Simulation summary

tetragonal nickel aluminum silicide Ni7AlSi2 in I4/mmm
functional: r²SCAN
plasma frequency ω_p: 3.56 eV
rms Fermi velocity ⟨v_F²⟩^(1/2): 3.99 ×10⁵ m/s
ρλ: 16.6 ×10⁻¹⁶ Ω m²
minimum plasma frequency: 3.35 eV
largest intraband plasma frequency: 3.95 eV
ρλ along the most favorable axis: 12.7 ×10⁻¹⁶ Ω m²

tetragonal yttrium nickel rhodium germanide Y2NiRh3Ge4 in P-4m2
functional: r²SCAN
plasma frequency ω_p: 3.73 eV
rms Fermi velocity ⟨v_F²⟩^(1/2): 4.60 ×10⁵ m/s
ρλ: 18.1 ×10⁻¹⁶ Ω m²
minimum plasma frequency: 3.24 eV
largest intraband plasma frequency: 4.56 eV
ρλ along the most favorable axis: 13.7 ×10⁻¹⁶ Ω m²

tetragonal tantalum niobium germanide TaNb2Ge in I-4
functional: r²SCAN
plasma frequency ω_p: 1.42 eV
rms Fermi velocity ⟨v_F²⟩^(1/2): 1.54 ×10⁵ m/s
ρλ: 40.8 ×10⁻¹⁶ Ω m²
minimum plasma frequency: 1.14 eV
largest intraband plasma frequency: 1.55 eV
ρλ along the most favorable axis: 35.5 ×10⁻¹⁶ Ω m²

La2PdZn3 in Pmm2
functional: r²SCAN
plasma frequency ω_p: 3.60 eV
rms Fermi velocity ⟨v_F²⟩^(1/2): 4.03 ×10⁵ m/s
ρλ: 17.0 ×10⁻¹⁶ Ω m²
minimum plasma frequency: 2.98 eV
largest intraband plasma frequency: 3.96 eV
ρλ along the most favorable axis: 14.6 ×10⁻¹⁶ Ω m²

cubic titanium vanadium nitride TiV3N4 in Pm-3m
functional: r²SCAN
plasma frequency ω_p: 2.42 eV
rms Fermi velocity ⟨v_F²⟩^(1/2): 2.00 ×10⁵ m/s
ρλ: 19.0 ×10⁻¹⁶ Ω m²

hexagonal yttrium gallium silicide YGaSi in P6_3/mmc
functional: r²SCAN
plasma frequency ω_p: 2.76 eV
rms Fermi velocity ⟨v_F²⟩^(1/2): 5.50 ×10⁵ m/s
ρλ: 37.9 ×10⁻¹⁶ Ω m²
minimum plasma frequency: 2.37 eV
largest intraband plasma frequency: 2.93 eV
ρλ along the most favorable axis: 34.7 ×10⁻¹⁶ Ω m²

BaPt2Ga2 in P21/c
functional: r²SCAN
plasma frequency ω_p: 2.55 eV
rms Fermi velocity ⟨v_F²⟩^(1/2): 3.80 ×10⁵ m/s
ρλ: 31.0 ×10⁻¹⁶ Ω m²
minimum plasma frequency: 1.87 eV
largest intraband plasma frequency: 3.21 eV
ρλ along the most favorable axis: 21.8 ×10⁻¹⁶ Ω m²

tetragonal lanthanum cobalt phosphide LaCo2P2 in P4/nmm
functional: r²SCAN
plasma frequency ω_p: 3.79 eV
rms Fermi velocity ⟨v_F²⟩^(1/2): 4.14 ×10⁵ m/s
ρλ: 14.9 ×10⁻¹⁶ Ω m²
minimum plasma frequency: 2.05 eV
largest intraband plasma frequency: 4.41 eV
ρλ along the most favorable axis: 11.1 ×10⁻¹⁶ Ω m²